Calculated properties

At the DFT (r2SCAN) level, Mg2N6Ta2Ti (C2/m, #12) shows an energy above the convex hull of 79 meV atom⁻¹, an E_coh of 6.11 eV/atom, a density of 7.31 g/cc and an E_form (SOC) of -1.312 eV/atom.
According to hybrid DFT (HSE06), InSc2Zn (Pmmm, #47) has a cell volume per atom of 20.5 Å³/atom.